Simulation summary

G0W0 with the Bethe-Salpeter equation (from r2SCAN) gives MgAl2H8 (space group P-3m1) (remark: estimated for the indirect exciton, with the direct one at 7.10 eV) a calculated optical gap by G0W0 and the Bethe-Salpeter equation of 6.78 eV.
G0W0 with the Bethe-Salpeter equation (from r2SCAN) predicts that (H3O)K3(HSO4)4 (space group P1) has a calculated optical gap by G0W0 and the Bethe-Salpeter equation of 8.20 eV, an energy of the lowest direct exciton by G0W0 and the Bethe-Salpeter equation of 8.26 eV and a calculated binding energy of the exciton that the optical gap counts of 1.40 eV.